DFT results

r2SCAN run on PdPt2B2 in Cc finished: total DOS at the Fermi energy calculated with SOC = 0.14 per eV per atom
r2SCAN run on Ti2AgGa3 in No. 44 finished: worst-axis resistivity scaling figure of merit ρ0 × λ = 50.5 ×10⁻¹⁶ Ω m²
r²SCAN+rVV10 run on tetragonal Na3PaF8(001)/cubic SrTiO3(100) finished: work of separation (WoS) = 0.986 J/m^2, minimum atom–atom distance between film and substrate = 2.10 Å, interface dipole Δ = -2.67 eV
r2SCAN run on CoIr2Pd in No. 166, 193Ir Mössbauer spectrum finished: δIS (Ir, rel. to Ir metal) = 0.44 mm/s
r2SCAN run on Y5Ir2In in No. 140 finished: NN Y–Ir separation = 2.85 Å, NN Y–In separation = 3.33 Å
r2SCAN run on Hf2NbGa2 in P4/mbm finished: Fermi-level density of states = 0.70 per eV per atom
r2SCAN run on CoNi3Ir2 in No. 70 finished: Co 3d partial density of states at the Fermi level per eV per Co atom = 1.08, Ni 3d partial density of states at the Fermi level per eV per Ni atom = 0.79, Ir 5d partial density of states at the Fermi level per eV per Ir atom = 0.93
HSE06+SOC run on indium(I) fluoride in No. 129 finished: thermoelectric power of the undoped crystal at room temperature = -8 μV/K, thermoelectric power of the undoped crystal at 600 K = -16 μV/K, thermoelectric power of the undoped crystal at 900 K = -23 μV/K
r2SCAN run on LaMgAg4Al2 in No. 166 finished: bandwidth of hyperbolic dispersion = 0.00 eV, mean imaginary dielectric constant ε₂ due to interband transitions at wavelengths of 800 to 2500 nm = 40
r2SCAN run on CrPd14Bi in P4/mmm finished: magnitude of ms(Cr) with SOC = 3.42 Bohr magnetons, total spin moment (SOC included) = 2.98 μB per formula unit
r2SCAN run on Hf3Ti3CoTe2 in No. 189 finished: K0 = 131 GPa
r2SCAN run on Ca2Mg in Cmcm finished: worst-axis resistivity scaling figure of merit ρ0 × λ = 19.0 ×10⁻¹⁶ Ω m², degree of transport spin polarisation = 0.0 %
r2SCAN run on Ti4Se5S in No. 12 finished: mean Ti Bader volume = 9.9 Å³, mean Se Bader volume = 27.5 Å³, mean S Bader volume = 20.4 Å³
r2SCAN run on (10-2)-oriented Zn3Al2S6 surface in No. 5 finished: surface formation energy = 0.6 J/m^2
r2SCAN run on Ba2Mg3AgSn4 in No. 115 finished: mean Ba Bader volume = 29.8 Å³, mean Mg Bader volume = 8.5 Å³, mean Ag Bader volume = 26.4 Å³, mean Sn Bader volume = 43.7 Å³
r²SCAN+U+rVV10 run on FeTaO4 in P21/c finished: elastic shear modulus = 54 GPa, Young's modulus = 131 GPa
r²SCAN+SOC run on barium tritelluride in No. 113 (remark: The undoped crystal's own electrons and holes change the coefficient by 10 μV/K or more up to 10¹⁹ per cm³ at 900 K, and the second set's often at heavier doping and lower temperature too. Those values hang on the gap, and on giving electrons and holes the same relaxation time. r2SCAN usually makes a gap too narrow. HSE06 gives these bands a gap of 1.38 eV) finished: thermoelectric power of the undoped crystal at 600 K = -306 μV/K, thermoelectric power of the undoped crystal at 900 K = -217 μV/K
r2SCAN run on FeCoAl2 in Pmma finished: volume per atom = 12 Å³ per atom
r2SCAN run on Ag2In8Ga in C2/m finished: unscreened Drude plasma energy = 6.45 eV, minimum Drude plasma frequency over polarization directions = 6.06 eV, lowest plasmon energy ħω_pl = 10.95 eV, plasmonic FOM (−Re ε/Im ε) at 633 nm = 1.9, total solar absorptance of an opaque surface = 14 %, visible light transmittance of a 10 nm film = 17 %
r2SCAN run on DyRhGe2 in No. 71 finished: unscreened Drude plasma energy = 3.28 eV, minimum Drude plasma frequency over polarization directions = 1.94 eV, lowest plasmon energy ħω_pl = 17.06 eV, total solar absorptance of an opaque surface = 49 %, visible light transmittance of a 10 nm film = 27 %, bandwidth of hyperbolic dispersion = 0.00 eV
r2SCAN run on Rb3Co(CN)6 in P21/c finished: average Bader charge of Rb = 0.90 e, average Bader charge of Co = 1.01 e, average Bader charge of C = 0.86 e, average Bader charge of N = -1.48 e
r2SCAN run on Ta2RhIrSn2 in No. 6 finished: elastic shear modulus = 79.8 GPa, Young's modulus = 210 GPa, Poisson's ratio = 0.31, mass density = 12.6 g cm⁻³, bulk modulus of elasticity = 189 GPa, universal anisotropic index = 0.04
dielectric-dependent PBE0 run on Al0.9B0.1O1.5/GaN heterojunction (remark: a learned potential made the glass) finished: theoretical electronic band gap of the insulating layer = 7.370 eV
r²SCAN+rVV10 run on Rb3Y2HfS6 in No. 12 finished: intraband plasma frequency = 2.13 eV, root-mean-square Fermi velocity = 3.57 ×10⁵ m/s, ρ0λ product = 41.3 ×10⁻¹⁶ Ω m², min. plasma freq. = 1.35 eV, largest intraband plasma frequency = 2.44 eV, product of bulk resistivity and mean free path (ρ0λ) along the optimal axis = 31.9 ×10⁻¹⁶ Ω m²
r2SCAN run on NaZnAs in No. 194 finished: a = 4.158 Å, c lattice constant = 8.660 Å, mass density = 4.183 g cm⁻³, average distance from each atom to its closest neighbor = 2.678 Å
r2SCAN run on Co2PtSi2 in No. 127 finished: magnitude of ms(Co) with SOC = 0.51 Bohr magnetons
rev-vdW-DF2 run on hafnium molybdate in No. 164, sheet, layer count 1 finished: energy of cleavage = 0.4 J/m^2
DD-RSH-CAM run on Cd2Si2AsP3 in C2, Li on Cd's site finished: acceptor level (0/-1) above Ev = 0.03 eV, acceptor level (0/-1) below Ec = 1.91 eV
r2SCAN run on FePd12Pt3 in No. 123 finished: formation energy = -0.1 eV atom⁻¹
r2SCAN run on D019 Ni3Sn finished: mass density = 9.77 g cm⁻³, energy relative to competing phases = 8 meV/atom, E_coh = 4.43 eV atom⁻¹, DOS(EF) = 0.51 per eV per atom
r2SCAN run on Ti6Mn9Ga2Si in No. 166 (remark: the magnetic order is undecided) finished: total magnetic moment per atom = 0.2 μB per atom
r2SCAN run on CaMg4S5 in C2/m finished: number of 3p electrons per sulfur atom in filled states = 5.5, occupied S 3p band centre relative to the VBM = -1.90 eV